Compound  Symmetry  Method  Result
Sb4Te3  R-3m  r2SCAN+D4  volume of the unit cell (hexagonal axes) 681.0 Å³; number of formula units Z 3
MoVSeTe3  C2/m, monoclinic  rVV10  unit-cell volume (24 atoms) 599.6 Å³
PdCuIn4  I422  WC  volume of the conventional unit cell (Z = 2) 237.8 Å³
FeNiIn  F-43m, cubic  DFT (r2SCAN)  volume of the unit cell 196.1 Å³; number of atoms in the cell 12